DFT results

r²SCAN run on Li5O2(OH) in Cm, no. 8 finished: unit cell volume (18 atoms) = 146.0 Å³
LDA run on gamma-H4NBr finished: unit cell volume = 118.9 Å³, number of formula units Z = 2, volume per atom = 9.906 Å³
LDA run on ScGe2GaS5 in P3m1, no. 156 finished: unit cell volume = 168.6 Å³, number of formula units Z = 1
GGA-PBEsol run on anti-ReO3-type Na3N finished: unit cell volume (Z = 1) = 104.2 Å³, volume per atom = 26.04 Å³